Computed values

B2 ScZn [Pm-3m] | r2SCAN | ħω_ph at 50% of cumulative ρ(77 K): 11 meV